Calculated properties

| Formula | Space group | Method | Result |
|---|---|---|---|
| CTe2 | P42/mnm | HSE06+D3(BJ) | unit cell volume 198.3 Å³; number of formula units Z 2; volume per atom 33.05 Å³ |
| AgBiOSe | P4/nmm | GGA-PBEsol | unit cell volume (8 atoms) 147.9 Å³ |
| NaLaTi2O6 | I-42m | GGA-PBE | unit cell volume (20 atoms) 235.6 Å³ |
| Co3Bi | Cmcm | r2SCAN+rVV10 | unit cell volume (Z = 4) 251.4 Å³ |
| CaLaAuNi | Amm2 | GGA-PBEsol | unit cell volume (8 atoms) 189.3 Å³ |
| Ga4SeS3 | P3m1 | PET-OMat-S+D3(BJ) (machine-learned potential) | unit cell volume 177.9 Å³; number of formula units Z 1 |
| AgPtO2 | P2/m | r²SCAN | unit cell volume 107.9 Å³; number of formula units Z 2 |
| Li2GeSSe2 | Imm2 | PET-OMat-S (machine-learned potential) | unit cell volume (Z = 2) 274.0 Å³ |
| Sn2Te3 | R-3m | GGA-PBEsol | unit cell volume (hexagonal axes, Z = 6) 925.1 Å³ |
| Sn2AlTaO6 | R-3 | r2SCAN+rVV10 | unit cell volume (hexagonal axes, Z = 6) 911.4 Å³; volume per atom 15.19 Å³ |
| reedmergnerite (NaSi3BO8) | - | LDA | unit cell volume 285.2 Å³; number of formula units Z 2 |
| Li2Ga7 | C2/m | r²SCAN | unit cell volume (Z = 4) 678.6 Å³ |
| Ti3Al | Fm-3m | r²SCAN | unit cell volume (16 atoms) 269.9 Å³; volume per atom 16.87 Å³ |
| MgSiAs2 | P3m1 | AM05 | unit cell volume 98.08 Å³; number of formula units Z 1 |
| RhAl3 | Pm-3n | GGA-PBE | unit cell volume 118.5 Å³; number of formula units Z 2 |
| TiTeSe2S2 | P-1 | optPBE-vdW | unit cell volume 297.4 Å³; number of atoms in the cell 12 |
| Ga2Al2NAs3 | P3m1 | GGA-PBEsol | unit cell volume (8 atoms) 155.9 Å³ |
| BaSi2 | C2/m | GGA-PBEsol | unit cell volume 293.5 Å³; number of atoms in the cell 12 |
| Li2AgAl | F-43m | GGA-PBEsol | unit cell volume 243.6 Å³; number of atoms in the cell 16 |
| LaSb2 | Cmce | GGA-PBE | unit cell volume 745.2 Å³; number of formula units Z 8; volume per atom 31.05 Å³ |
| Nb4Sn3 | I4/mmm | r²SCAN | unit cell volume (Z = 2) 274.7 Å³ |
| PtAl3 | P63/mmc | LDA | unit cell volume 124.1 Å³; number of formula units Z 2; volume per atom 15.52 Å³ |
| La5Y3O8H8 | P-4m2 | MACE-MPA-0 (machine-learned potential) | unit cell volume (24 atoms) 345.7 Å³ |
| LaPb2TaO6 | P4/mmm | GGA-PBE | unit cell volume (Z = 1) 165.5 Å³; volume per atom 16.55 Å³ |